Simulation summary

Sr5In2Se6 in R-3m; HSE06; calculated bandgap: 1.43 eV
Li2Mo3S4 in P1; r2SCAN; E_hull: 0.0 meV per atom; E_coh per atom: 4.62 eV atom⁻¹; mass per unit volume: 4.81 g cm⁻³
Al2Si2O7 in P21/c; r2SCAN; Debye average elastic wave velocity (v_m): 5.78 km s⁻¹; maximum sound velocity over all directions: 10.43 km s⁻¹; minimum sound velocity over all directions: 4.58 km s⁻¹; polycrystalline specific acoustic impedance ρv_L: 29.4 MRayl; minimum lattice thermal conductivity at 300 K (Cahill model): 1.57 W/(m K)
(0001)-oriented Sc4Hf2Tc3Al3 surface in P-3m1; r2SCAN; WF: 3.62 eV
Y2CuAuGe2 in P3m1; r2SCAN; C11: 191 GPa; C12: 79.5 GPa; C13: 70.2 GPa; C33: 98.9 GPa; C44: 65.0 GPa; C14: 6.3 GPa
MnCoGa2 in P4/mmm; r2SCAN (remark: metallic, and in good metals electrons carry most of the heat); PBEsol Wiedemann-Franz electronic thermal conductivity κ_el at 300 K: 80 W/(m K); B/G ratio: 1.67; longitudinal sound velocity: 5.37 km s⁻¹; shear wave velocity: 3.10 km s⁻¹; Debye sound velocity v_D: 3.44 km s⁻¹; Debye temperature θ_D: 435 K; minimal lattice thermal conductivity (k_min): 1.2 W/(m K)
K2Ba10Si4O19 in P4/m; r2SCAN; average volume per atom: 17.2 A^3/atom
LiCu2VSe4 in P-42m; mBEEF; formation energy: -0.71 eV atom⁻¹
Ca38Mn7Bi15N15 in P4/mmm; r2SCAN+rVV10; formation energy: -1.14 eV atom⁻¹
Zr3FeGa3 in C2/m; r2SCAN; average volume per atom: 18.1 A^3/atom
Ru3PtAl4 in Pmmm; r2SCAN; average DOS within approximately ±0.2 eV of the Fermi level: 0.496 states/eV per atom
(100)-oriented Zr2TiZn3 surface in P4/mmm, terminated by a half-occupied layer of Zn, with Zr2Ti beneath; r2SCAN; directionally averaged tensile surface stress: 2.4 N/m
Rb3Mn2SnF9 in P-3m1; r2SCAN+U; ⟨q_Bader⟩(Rb): 0.90 e; ⟨q_Bader⟩(Mn): 1.64 e; ⟨q_Bader⟩(Sn): 1.65 e; ⟨q_Bader⟩(F): -0.85 e
La8PtAs3Te4 in R-3m; r2SCAN+rVV10; average volume per atom: 31.5 A^3/atom
AgMg2InS4 in I-42m, V_Ag center; r2SCAN with HSE06 band edges (remark: further charges may be stable); ZPL energy for electron capture by the 0 charge state: 2.26 eV; d_FC (electron capture, initial charge state 0): 0.54 eV; average phonon energy for electron capture in charge state 0: 26 meV; S (Huang–Rhys, lower bound) for e⁻ capture at q = 0: 20.4; classical barrier height E_b for radiationless electron capture at defect charge 0: 1.36 eV; luminescence peak if a centre of charge 0 captures an electron radiatively: 1.72 eV
MgIn2Se4 in R-3m, holes; r2SCAN + SOC (remark: The undoped crystal's own electrons and holes change the coefficient by 10 μV/K or more up to 10¹⁹ per cm³ at 900 K, and the second set's often at heavier doping and lower temperature too. Those values, of which some even have their sign reversed, hang on the gap, and on giving electrons and holes the same relaxation time. r2SCAN usually makes a gap too narrow. HSE06 gives these bands a gap of 1.17 eV); largest ratio of power factor to scattering time at 300 K with a thermopower of at least 100 μV/K in magnitude: 6.2 ×10¹⁰ W/(m K² s)
Ba4IrO6 in R-3c; r2SCAN; average volume per atom: 17.4 A^3/atom
C10H18O4 in P21/c; HSE06; calculated direct gap E_g^dir: 6.97 eV; bandgap calculated with spin–orbit coupling (SOC): 6.97 eV
SrGaSbO in P63mc; r2SCAN; n (E ⊥ c): 3.094; n_c: 2.264
CrFe4Ir in F-43m; r2SCAN; unscreened free-electron (Drude) plasma energy: 3.84 eV; first (lowest) plasmon energy: 9.27 eV; LSPR quality factor −ε′/ε″ (λ = 633 nm): 0.13; total solar absorptance of an opaque surface: 39 %; visible light transmission (VLT) through a 10 nm film: 20 %; average interband ε₂ between 800 and 2500 nm: 45
CdIrZn2 in I-4m2; PBEsol; minimum optical phonon frequency ω_min at the Γ point (imaginary modes negative): 88.24 cm-1
YPd4Si in Cmmm; r2SCAN; unscreened free-electron (Drude) plasma energy: 4.74 eV; minimum unscreened plasma energy over polarizations: 3.84 eV; first (lowest) plasmon energy: 12.23 eV; LSPR quality factor −ε′/ε″ (λ = 633 nm): 0.62; total solar absorptance of an opaque surface: 35 %; visible light transmission (VLT) through a 10 nm film: 31 %
Y3AlSi5 in I41md; PBEsol; incompressibility: 92 GPa
Cd5S3Te2 in C2; PBEsol; transverse wave speed c_T in a polycrystalline solid: 1.721 km s⁻¹; θ_D from the mean sound velocity: 189.7 K